Calculated properties

## HfSn2F8 (space group C2/m), p-type carriers
r²SCAN+SOC results
peak relaxation-time-normalized power factor at 300 K with S at least 100 μV K⁻¹ in absolute value: 6.9 ×10¹⁰ W/(m K² s)

## Sr3Ga3Ge2TaO14 (space group P321), p-type carriers
r²SCAN+SOC results
remark: The holes are so heavy that they may hop rather than move in bands, which the calculation assumes
peak thermoelectric power factor per relaxation time at 300 K: 13 ×10¹⁰ W/(m K² s)
peak thermoelectric power factor per relaxation time at 600 K: 13 ×10¹⁰ W/(m K² s)
peak thermoelectric power factor per relaxation time at 900 K: 12 ×10¹⁰ W/(m K² s)

## BiAlTeO6 (space group P-31c), p-type carriers
r²SCAN+SOC results
peak relaxation-time-normalized power factor at 300 K with S at least 100 μV K⁻¹ in absolute value: 6.8 ×10¹⁰ W/(m K² s)

## ZnGa2Te2S2 (space group P1), electrons in the conduction band
HSE06+SOC results
peak thermoelectric power factor per relaxation time at 300 K: 9.2 ×10¹⁰ W/(m K² s)
peak thermoelectric power factor per relaxation time at 600 K: 32 ×10¹⁰ W/(m K² s)
peak thermoelectric power factor per relaxation time at 900 K: 57 ×10¹⁰ W/(m K² s)